When UPd₅Al₂ (space group I4/mmm, No. 139) ((110)-plane biaxial strain: +0.75%) is calculated with r²SCAN, the theoretical band-gap energy is 0.0 eV.
We ran HSE on CaBi2Te4 (space group R-3m) and found that its theoretical band-gap energy is 1.1 eV.
We ran HSE on GeSbSe (space group C2/m) and found that its theoretical band-gap energy is 0.5 eV.
When Mg₃TaN₃ (space group Cmcm, No. 63) ((100)-plane biaxial strain: +1%) is calculated with TM (remark: doubtful: the gap is so narrow that the bands may be crossed or inverted), the theoretical band-gap energy is 0.1 eV.
When P2O5 (space group Fdd2) is calculated with HSE, the theoretical band-gap energy is 7.4 eV. In experiments on P2O5 (amorphous), the optical gap is 8.6 eV (UV absorption edge).
We ran PBE0 on Li₅AuO₄ (space group C2/m, No. 12) and found that its theoretical band-gap energy is 4.8 eV.
When Y₃CuSiSe₇ (space group P6₃, No. 173) is calculated with r²SCAN, the theoretical band-gap energy is 1.9 eV.
We ran HSE on C₃₀H₂₂Br₈Cd₂N₄O₁₂ (space group P1̄, No. 2) and found that its theoretical band-gap energy is 4.4 eV.
We ran r²SCAN on Yb₃Ni₁₃B₂ (space group P6/mmm, No. 191) and found that its theoretical band-gap energy is 0.0 eV.
We ran r²SCAN on NiRu₆Al (space group P4/mmm, No. 123) and found that its theoretical band-gap energy is 0.0 eV.
When Pr₂SnS₅ (space group Pbam, No. 55) is calculated with HSE (remark: 4f levels left out), the theoretical band-gap energy is 0.6 eV.
When Ti₄SnO₁₀ (space group P1̄, No. 2) is calculated with r²SCAN, the theoretical band-gap energy is 2.3 eV.